Simulation summary

Within r2SCAN+rVV10, monoclinic Co1 Ta1 Te2 (P21/c) is found to have a bulk over shear modulus of 2.10, a longitudinal sound speed of 2.71 km/s, a transverse sound speed of 1.46 km/s, a mean sound speed of 1.63 km/s, a Debye temperature of 171 K and a minimum lattice thermal conductivity of 0.39 W/(m K). Within r²SCAN, tetragonal Cu1 Mg30 O32 Sr1 (P4/mmm) is found to have a bulk over shear modulus of 1.35, a longitudinal sound speed of 9.23 km/s, a transverse sound speed of 5.64 km/s, a mean sound speed of 6.22 km/s, a Debye temperature of 873 K and a minimum lattice thermal conductivity of 2.5 W/(m K). Within r2SCAN+rVV10, La5Sb4P (I4/mmm) (remark: metallic, and in good metals electrons carry most of the heat) is found to have a bulk over shear modulus of 1.69, a longitudinal sound speed of 4.21 km/s, a transverse sound speed of 2.42 km/s, a mean sound speed of 2.69 km/s, a Debye temperature of 248 K and a minimum lattice thermal conductivity of 0.49 W/(m K). Within r²SCAN, orthorhombic Ca1 La2 Si4 Zn4 (Immm) (remark: metallic, and in good metals electrons carry most of the heat) is found to have a bulk over shear modulus of 1.46, a longitudinal sound speed of 5.46 km/s, a transverse sound speed of 3.26 km/s, a mean sound speed of 3.61 km/s, a Debye temperature of 395 K and a minimum lattice thermal conductivity of 0.90 W/(m K). La2IrSn3 (Cm) was studied in r²SCAN (remark: metallic, and in good metals electrons carry most of the heat), where its bulk over shear modulus equals 2.61, its longitudinal sound speed equals 3.52 km/s, its transverse sound speed equals 1.77 km/s, its mean sound speed equals 1.99 km/s, its Debye temperature equals 199 K and its minimum lattice thermal conductivity equals 0.44 W/(m K). orthorhombic Rh1 Sc3 Si2 Y3 (Amm2) was studied in r²SCAN, where its bulk over shear modulus equals 1.72, its longitudinal sound speed equals 5.65 km/s, its transverse sound speed equals 3.23 km/s, its mean sound speed equals 3.59 km/s, its Debye temperature equals 378 K and its minimum lattice thermal conductivity equals 0.84 W/(m K). orthorhombic Au1 Co1 Ta1 (Cmcm) was studied in r²SCAN (remark: metallic, and in good metals electrons carry most of the heat), where its bulk over shear modulus equals 2.63, its longitudinal sound speed equals 4.29 km/s, its transverse sound speed equals 2.16 km/s, its mean sound speed equals 2.42 km/s, its Debye temperature equals 290 K and its minimum lattice thermal conductivity equals 0.78 W/(m K). Within r²SCAN, monoclinic Ga1 O1 S1 Y3 (P21/m) (remark: metallic, and in good metals electrons carry most of the heat) is found to have a bulk over shear modulus of 1.59, a longitudinal sound speed of 5.15 km/s, a transverse sound speed of 3.01 km/s, a mean sound speed of 3.34 km/s, a Debye temperature of 350 K and a minimum lattice thermal conductivity of 0.77 W/(m K). rhombohedral Ba2 Ge1 Pt1 (R3m) was studied in r2SCAN+rVV10 (remark: metallic, and in good metals electrons carry most of the heat), where its bulk over shear modulus equals 2.92, its longitudinal sound speed equals 2.18 km/s, its transverse sound speed equals 1.06 km/s, its mean sound speed equals 1.19 km/s, its Debye temperature equals 105 K and its minimum lattice thermal conductivity equals 0.21 W/(m K). Within r²SCAN, monoclinic Bi4 O11 V2 (Cm) is found to have a bulk over shear modulus of 1.74, a longitudinal sound speed of 3.45 km/s, a transverse sound speed of 1.97 km/s, a mean sound speed of 2.19 km/s, a Debye temperature of 269 K and a minimum lattice thermal conductivity of 0.70 W/(m K). HfZrS6 (Pm) was studied in r2SCAN+rVV10, where its bulk over shear modulus equals 1.62, its longitudinal sound speed equals 4.16 km/s, its transverse sound speed equals 2.42 km/s, its mean sound speed equals 2.69 km/s, its Debye temperature equals 291 K and its minimum lattice thermal conductivity equals 0.66 W/(m K). Within r²SCAN, KPuO2(CO3) (P63/mmc) is found to have a bulk over shear modulus of 1.37, a longitudinal sound speed of 3.75 km/s, a transverse sound speed of 2.28 km/s, a mean sound speed of 2.52 km/s, a Debye temperature of 312 K and a minimum lattice thermal conductivity of 0.80 W/(m K). Within r²SCAN, Nb4SiBi2 (I4/mcm) (remark: metallic, and in good metals electrons carry most of the heat) is found to have a bulk over shear modulus of 1.65, a longitudinal sound speed of 4.72 km/s, a transverse sound speed of 2.73 km/s, a mean sound speed of 3.03 km/s, a Debye temperature of 332 K and a minimum lattice thermal conductivity of 0.77 W/(m K). hexagonal Pt1 Sn1 Tb1 (P-62m) was studied in r²SCAN (remark: metallic, and in good metals electrons carry most of the heat), where its bulk over shear modulus equals 2.02, its longitudinal sound speed equals 4.06 km/s, its transverse sound speed equals 2.22 km/s, its mean sound speed equals 2.47 km/s, its Debye temperature equals 264 K and its minimum lattice thermal conductivity equals 0.61 W/(m K). Within r²SCAN, Mg2Nb2O7 (C2/m) is found to have a bulk over shear modulus of 3.97, a longitudinal sound speed of 6.17 km/s, a transverse sound speed of 2.68 km/s, a mean sound speed of 3.02 km/s, a Debye temperature of 378 K and a minimum lattice thermal conductivity of 1.1 W/(m K). Within r²SCAN, orthorhombic O4 Se1 Tl2 (P212121) is found to have a bulk over shear modulus of 2.66, a longitudinal sound speed of 2.35 km/s, a transverse sound speed of 1.17 km/s, a mean sound speed of 1.32 km/s, a Debye temperature of 147 K and a minimum lattice thermal conductivity of 0.37 W/(m K). Within r²SCAN, tetragonal Ag1 Mn1 Zn1 (P4/nmm) (remark: metallic, and in good metals electrons carry most of the heat) is found to have a bulk over shear modulus of 3.11, a longitudinal sound speed of 4.03 km/s, a transverse sound speed of 1.91 km/s, a mean sound speed of 2.15 km/s, a Debye temperature of 258 K and a minimum lattice thermal conductivity of 0.71 W/(m K). Within r²SCAN, Ti5NbZn4 (P4/mmm) (remark: metallic, and in good metals electrons carry most of the heat) is found to have a bulk over shear modulus of 2.76, a longitudinal sound speed of 5.25 km/s, a transverse sound speed of 2.59 km/s, a mean sound speed of 2.91 km/s, a Debye temperature of 345 K and a minimum lattice thermal conductivity of 0.92 W/(m K). cubic Ca3 O1 Zn1 (Pm-3m) was studied in r²SCAN (remark: metallic, and in good metals electrons carry most of the heat), where its bulk over shear modulus equals 1.67, its longitudinal sound speed equals 5.54 km/s, its transverse sound speed equals 3.20 km/s, its mean sound speed equals 3.55 km/s, its Debye temperature equals 376 K and its minimum lattice thermal conductivity equals 0.84 W/(m K). Ba2Ag4BiAs3 (P-4m2) was studied in r2SCAN+rVV10 (remark: metallic, and in good metals electrons carry most of the heat), where its bulk over shear modulus equals 2.82, its longitudinal sound speed equals 3.50 km/s, its transverse sound speed equals 1.72 km/s, its mean sound speed equals 1.93 km/s, its Debye temperature equals 198 K and its minimum lattice thermal conductivity equals 0.46 W/(m K). Within r²SCAN, rhombohedral Ag1 Ba2 Mg16 (R3m) (remark: metallic, and in good metals electrons carry most of the heat) is found to have a bulk over shear modulus of 1.52, a longitudinal sound speed of 4.92 km/s, a transverse sound speed of 2.91 km/s, a mean sound speed of 3.23 km/s, a Debye temperature of 324 K and a minimum lattice thermal conductivity of 0.68 W/(m K). tetragonal As1 Bi4 Y5 (I4/mmm) was studied in r2SCAN+rVV10 (remark: metallic, and in good metals electrons carry most of the heat), where its bulk over shear modulus equals 1.59, its longitudinal sound speed equals 3.92 km/s, its transverse sound speed equals 2.29 km/s, its mean sound speed equals 2.54 km/s, its Debye temperature equals 244 K and its minimum lattice thermal conductivity equals 0.49 W/(m K). BaAl2Se4 (Cccm) was studied in r2SCAN+rVV10, where its bulk over shear modulus equals 1.71, its longitudinal sound speed equals 3.75 km/s, its transverse sound speed equals 2.15 km/s, its mean sound speed equals 2.39 km/s, its Debye temperature equals 233 K and its minimum lattice thermal conductivity equals 0.48 W/(m K). Within r²SCAN, orthorhombic O4 P1 Rh1 (Imma) is found to have a bulk over shear modulus of 1.71, a longitudinal sound speed of 7.04 km/s, a transverse sound speed of 4.04 km/s, a mean sound speed of 4.48 km/s, a Debye temperature of 580 K and a minimum lattice thermal conductivity of 1.6 W/(m K). Within r²SCAN, monoclinic Al2 Ca3 Ni4 (C2/m) (remark: metallic, and in good metals electrons carry most of the heat) is found to have a bulk over shear modulus of 2.37, a longitudinal sound speed of 5.17 km/s, a transverse sound speed of 2.68 km/s, a mean sound speed of 3.00 km/s, a Debye temperature of 336 K and a minimum lattice thermal conductivity of 0.83 W/(m K). Within r²SCAN, inverse spinel MgGa2O4 (P4122) is found to have a bulk over shear modulus of 1.95, a longitudinal sound speed of 7.88 km/s, a transverse sound speed of 4.35 km/s, a mean sound speed of 4.85 km/s, a Debye temperature of 668 K and a minimum lattice thermal conductivity of 2.0 W/(m K). Within r²SCAN, tetragonal Co1 Ti1 Zr1 (P4/nmm) (remark: metallic, and in good metals electrons carry most of the heat) is found to have a bulk over shear modulus of 3.30, a longitudinal sound speed of 5.52 km/s, a transverse sound speed of 2.57 km/s, a mean sound speed of 2.89 km/s, a Debye temperature of 336 K and a minimum lattice thermal conductivity of 0.90 W/(m K). Within r²SCAN, Nb2Cr4Si5 (Ibam) (remark: metallic, and in good metals electrons carry most of the heat) is found to have a bulk over shear modulus of 1.29, a longitudinal sound speed of 7.44 km/s, a transverse sound speed of 4.59 km/s, a mean sound speed of 5.06 km/s, a Debye temperature of 639 K and a minimum lattice thermal conductivity of 1.7 W/(m K). TiPd5In4 (P4/mmm) was studied in r²SCAN (remark: metallic, and in good metals electrons carry most of the heat), where its bulk over shear modulus equals 3.40, its longitudinal sound speed equals 4.36 km/s, its transverse sound speed equals 2.00 km/s, its mean sound speed equals 2.26 km/s, its Debye temperature equals 261 K and its minimum lattice thermal conductivity equals 0.70 W/(m K). Y4Ge7 (C2221) was studied in r²SCAN (remark: metallic, and in good metals electrons carry most of the heat), where its bulk over shear modulus equals 1.76, its longitudinal sound speed equals 4.76 km/s, its transverse sound speed equals 2.71 km/s, its mean sound speed equals 3.01 km/s, its Debye temperature equals 323 K and its minimum lattice thermal conductivity equals 0.74 W/(m K). monoclinic Er3 La1 S6 (P21/m) was studied in r²SCAN, where its bulk over shear modulus equals 2.07, its longitudinal sound speed equals 4.68 km/s, its transverse sound speed equals 2.54 km/s, its mean sound speed equals 2.83 km/s, its Debye temperature equals 294 K and its minimum lattice thermal conductivity equals 0.66 W/(m K). Within r²SCAN, rhombohedral Al3 Cu1 Nb2 (R-3m) (remark: metallic, and in good metals electrons carry most of the heat) is found to have a bulk over shear modulus of 1.29, a longitudinal sound speed of 7.39 km/s, a transverse sound speed of 4.56 km/s, a mean sound speed of 5.03 km/s, a Debye temperature of 607 K and a minimum lattice thermal conductivity of 1.5 W/(m K).